At the r2SCAN meta-GGA level, Pt2Al3 in which cobalt replaces 1 of 8 platinum atoms shows a relative volume change upon formation from the pure elements of 1.21 %, a formation energy (E_form) of -0.991 eV/atom and an energy above competing phases of 0.020 eV/atom.
According to r2SCAN meta-GGA, Cu3Sn co-doped with Fe (6 of 30 Cu sites) and Al (2 of 10 Sn sites) has a relative volume change upon formation from the pure elements of -8.31 %, a formation energy (E_form) of -0.0148 eV/atom and an energy above competing phases of 0.047 eV/atom.
At the r2SCAN meta-GGA level, Ni3Sn4 co-doped with Cu (1 of 9 Ni sites) and Zn (6 of 12 Sn sites) (remark: it fails the test of stability) shows a relative volume change upon formation from the pure elements of -2.07 %, a formation energy (E_form) of -0.118 eV/atom and an energy above competing phases of 0.11 eV/atom.
At the r2SCAN meta-GGA level, Cu3Sn with Au on 6 of 30 Cu sites and Zn on 2 of 10 Sn sites shows a relative volume change upon formation from the pure elements of -6.87 %, a formation energy (E_form) of -0.0290 eV/atom and an energy above competing phases of 0.046 eV/atom.
According to r2SCAN meta-GGA, Pd3Sn with Pt on 2 of 15 Pd sites and Bi on 2 of 5 Sn sites has a relative volume change upon formation from the pure elements of -13.26 %, a formation energy (E_form) of -0.4039 eV/atom and an energy above competing phases of 0.0066 eV/atom.
At the r2SCAN meta-GGA level, Cu6Sn5 co-doped with Ni (1 of 12 Cu sites) and Ga (3 of 10 Sn sites) shows a relative volume change upon formation from the pure elements of -6.09 %, a formation energy (E_form) of -0.0758 eV/atom and an energy above competing phases of 0.0318 eV/atom.
At the r2SCAN meta-GGA level, Cu3Sn in which bismuth replaces 4 of 10 tin atoms (remark: it fails the test of stability) shows a relative volume change upon formation from the pure elements of -9.53 %, a formation energy (E_form) of 0.0765 eV/atom and an energy above competing phases of 0.092 eV/atom.
At the r2SCAN meta-GGA level, PdZn(s) shows a relative volume change upon formation from the pure elements of -5.14 %, a formation energy (E_form) of -116.2 kJ/mol, an energy above competing phases of -46 kJ/mol, a Young's modulus E of 163 GPa, a modulus of hydrostatic compression of 160 GPa and a shear modulus (μ) of 61 GPa.
At the r2SCAN meta-GGA level, Cu3Sb with Ni on 4 of 18 Cu sites and Zn on 2 of 6 Sb sites shows a relative volume change upon formation from the pure elements of -11.9 %, a formation energy (E_form) of -0.00942 eV/atom and an energy above competing phases of 0.093 eV/atom.
According to r2SCAN meta-GGA, Fe3Ga4(s) has a relative volume change upon formation from the pure elements of -14.24 %, a formation energy (E_form) of -73.71 kJ/mol, an energy above competing phases of 1.54 kJ/mol, a Young's modulus E of 157.500 GPa, a modulus of hydrostatic compression of 117.8 GPa and a shear modulus (μ) of 61.6 GPa.
At the r2SCAN meta-GGA level, Ni13In9 co-doped with Cu (4 of 13 Ni sites) and Sb (4 of 9 In sites) shows a relative volume change upon formation from the pure elements of -16.73 %, a formation energy (E_form) of -0.0889 eV/atom and an energy above competing phases of 0.1049 eV/atom.
At the r2SCAN meta-GGA level, AuSn2 shows a relative volume change upon formation from the pure elements of 1.76 %, a formation energy (E_form) of -49.5 kJ/mol, an energy above competing phases of -12.3 kJ/mol, a Young's modulus E of 70.4 GPa, a modulus of hydrostatic compression of 67 GPa and a shear modulus (μ) of 27 GPa.
At the r2SCAN meta-GGA level, Ni13In9 co-doped with Fe (5 of 13 Ni sites) and Pb (2 of 9 In sites) (remark: it fails the test of stability) shows a relative volume change upon formation from the pure elements of -12.45 %, a formation energy (E_form) of 0.0506 eV/atom and an energy above competing phases of 0.2017 eV/atom.
At the r2SCAN meta-GGA level, Cu4Al(s) shows a relative volume change upon formation from the pure elements of -1.20 %, a formation energy (E_form) of -60.0 kJ/mol and an energy above competing phases of 18.0 kJ/mol.
At the r2SCAN meta-GGA level, PtGa with Ni on 1 of 12 Pt sites and Al on 5 of 12 Ga sites shows a relative volume change upon formation from the pure elements of -11.2 %, a formation energy (E_form) of -0.832 eV/atom and an energy above competing phases of 0.0016 eV/atom.
At the r2SCAN meta-GGA level, CuGa2 co-doped with Fe (1 of 7 Cu sites) and Sb (3 of 14 Ga sites) (remark: it fails the test of stability) shows a relative volume change upon formation from the pure elements of -8.48 %, a formation energy (E_form) of 0.00895 eV/atom and an energy above competing phases of 0.15 eV/atom.
According to r2SCAN meta-GGA, AgIn2 with Au on 2 of 8 Ag sites has a relative volume change upon formation from the pure elements of -4.12 %, a formation energy (E_form) of -0.0858 eV/atom and an energy above competing phases of 0.025 eV/atom.
According to r2SCAN meta-GGA, Ni3Sn2(s) has a relative volume change upon formation from the pure elements of -14.33 %, a formation energy (E_form) of -128.25 kJ/mol and an energy above competing phases of -18.70 kJ/mol.
At the r2SCAN meta-GGA level, AuAl2 co-doped with Pd (1 of 7 Au sites) and Bi (6 of 14 Al sites) (remark: it fails the test of stability) shows a relative volume change upon formation from the pure elements of 4.18 %, a formation energy (E_form) of -0.211 eV/atom and an energy above competing phases of 0.13 eV/atom.
According to r2SCAN meta-GGA, NiAl3 co-doped with Ag (1 of 8 Ni sites) and Bi (5 of 24 Al sites) (remark: it fails the test of stability) has a relative volume change upon formation from the pure elements of -5.65 %, a formation energy (E_form) of -0.1219 eV/atom and an energy above competing phases of 0.2381 eV/atom.
At the r2SCAN meta-GGA level, Cu2Sb with Ni on 2 of 16 Cu sites and Bi on 2 of 8 Sb sites shows a relative volume change upon formation from the pure elements of -12.08 %, a formation energy (E_form) of 0.0293 eV/atom and an energy above competing phases of 0.0780 eV/atom.
At the r2SCAN meta-GGA level, Ni13In9 co-doped with Zn (6 of 13 Ni sites) and Al (3 of 9 In sites) (remark: it fails the test of stability) shows a relative volume change upon formation from the pure elements of -7.50 %, a formation energy (E_form) of -0.177 eV/atom and an energy above competing phases of 0.13 eV/atom.
At the r2SCAN meta-GGA level, Ni5Al3 with Ga on 4 of 9 Al sites shows a relative volume change upon formation from the pure elements of -12.94 %, a formation energy (E_form) of -0.4780 eV/atom and an energy above competing phases of -0.0078 eV/atom.
According to r2SCAN meta-GGA, Au2Al has a relative volume change upon formation from the pure elements of -3.06 %, a formation energy (E_form) of -92.1 kJ/mol and an energy above competing phases of -3.0 kJ/mol.
At the r2SCAN meta-GGA level, PtAl with Ga on 4 of 12 Al sites shows a relative volume change upon formation from the pure elements of -9.44 %, a formation energy (E_form) of -0.966 eV/atom and an energy above competing phases of -0.00022 eV/atom.
According to r2SCAN meta-GGA, AgIn co-doped with Cu (5 of 10 Ag sites) and Pb (2 of 10 In sites) (remark: it fails the test of stability) has a relative volume change upon formation from the pure elements of -2.43 %, a formation energy (E_form) of 0.0421 eV/atom and an energy above competing phases of 0.082 eV/atom.
At the r2SCAN meta-GGA level, Cu9Al4 in which silver replaces 18 of 36 copper atoms shows a relative volume change upon formation from the pure elements of -2.51 %, a formation energy (E_form) of -0.115 eV/atom and an energy above competing phases of 0.040 eV/atom.
According to r2SCAN meta-GGA, AuGa2 in which indium replaces 4 of 14 gallium atoms has a relative volume change upon formation from the pure elements of 1.63 %, a formation energy (E_form) of -0.228 eV/atom and an energy above competing phases of 0.022 eV/atom.
At the r2SCAN meta-GGA level, AuSn4 with In on 5 of 16 Sn sites shows a relative volume change upon formation from the pure elements of -0.173 %, a formation energy (E_form) of -0.109 eV/atom and an energy above competing phases of 0.047 eV/atom.
According to r2SCAN meta-GGA, AuSn4(s) has a relative volume change upon formation from the pure elements of -0.192 %, a formation energy (E_form) of -34.60 kJ/mol and an energy above competing phases of 15.0 kJ/mol.
At the r2SCAN meta-GGA level, Ag3Sb co-doped with Pd (4 of 18 Ag sites) and Ga (1 of 6 Sb sites) (remark: it fails the test of stability) shows a relative volume change upon formation from the pure elements of -7.86 %, a formation energy (E_form) of -0.0816 eV/atom and an energy above competing phases of 0.0973 eV/atom.
According to r2SCAN meta-GGA, Cu3Al co-doped with Co (4 of 18 Cu sites) and Sb (2 of 6 Al sites) (remark: it fails the test of stability) has a relative volume change upon formation from the pure elements of -8.51 %, a formation energy (E_form) of -0.0512 eV/atom and an energy above competing phases of 0.13 eV/atom.